Simulation summary

Crystal, Symmetry, Method, Result
Sr2CaSb2, Cmc21, mBEEF, volume of the conventional unit cell (20 atoms) 770.6 Å³
SrSiO₃, "R3̄m, #166", DFT (PBEsol), "volume of the conventional unit cell (hexagonal axes, Z = 9) 482.6 Å³"
Zr2N2S, Immm, DFT (PBEsol), volume of the conventional unit cell (10 atoms) 167.2 Å³
Sc₂OsZn, "Fm3̄m, #225", r2SCAN+rVV10, volume of the conventional unit cell 272.2 Å³; number of atoms in the cell 16
Rb₂Na₂HgAs₂, "R3̄m, #166", DFT (r2SCAN), "volume of the conventional unit cell (hexagonal axes, 21 atoms) 750.7 Å³; volume per atom 35.75 Å³"
Sc₂YAlN₄, "P4/mmm, #123", DFT (PBEsol), volume of the conventional unit cell 92.09 Å³; number of formula units Z 1
cubic ReO₃, "Pm3̄m, #221", DFT (PBE), volume of the conventional unit cell 54.22 Å³; number of formula units Z 1
Sc3P2Se, Immm, hybrid DFT (HSE06), volume of the conventional unit cell (12 atoms) 229.1 Å³
Li₂LuNi, "Cmcm, #63", DFT (r2SCAN), volume of the conventional unit cell (Z = 4) 320.8 Å³; volume per atom 20.05 Å³
SrMg₂PAs, "I4mm, #107", DFT (PBEsol), volume of the conventional unit cell 229.0 Å³; number of formula units Z 2
Si₂C₃, "Imma, #74", r2SCAN+D3(BJ)-ATM, volume of the conventional unit cell (Z = 4) 221.5 Å³; volume per atom 11.07 Å³
Si₂GeAl, "Cm, #8", rMS-RPBEl, volume of the conventional unit cell 135.0 Å³; number of formula units Z 2
BaMgOPo, "P6₃mc, #186", DFT (PBEsol), volume of the conventional unit cell 221.8 Å³; number of atoms in the cell 8
LaTi2Al4, I4/mmm, DFT (r2SCAN), volume of the conventional unit cell 270.1 Å³; number of atoms in the cell 14; volume per atom 19.29 Å³
In2SeS, R3m, DFT (LDA), volume of the conventional unit cell (hexagonal axes) 318.5 Å³; number of formula units Z 3
CsNaTe, "P4/nmm, #129", PET-OMat-S (machine-learned potential), volume of the conventional unit cell 249.5 Å³; number of formula units Z 2
RhSnPb, "Ima2, #46", hybrid DFT (HSE06), volume of the conventional unit cell 246.9 Å³; number of formula units Z 4
W₂Co₂₁B₆, "Fm3̄m, #225", DFT (r2SCAN), volume of the conventional unit cell 1126 Å³; number of atoms in the cell 116
Ga₂V₃O₈, "C2/c, #15", r2SCAN+U, volume of the conventional unit cell 560.0 Å³; number of formula units Z 4; volume per atom 10.77 Å³
Pd₂Ag₇, "P3̄1m, #162", DFT (r2SCAN), volume of the conventional unit cell (Z = 1) 149.8 Å³
KHg2-type SrAl₂, -, DFT (r2SCAN), volume of the conventional unit cell (Z = 4) 301.1 Å³
GePdNi₂Si₂, "P4mm, #99", DFT (PBEsol), volume of the conventional unit cell (6 atoms) 79.47 Å³; volume per atom 13.24 Å³
ferroelectric orthorhombic HfO₂, -, PBE0, volume of the conventional unit cell (12 atoms) 133.7 Å³
Pb₂MgSSe₂, "Immm, #71", DFT (PBE), volume of the conventional unit cell 320.4 Å³; number of atoms in the cell 12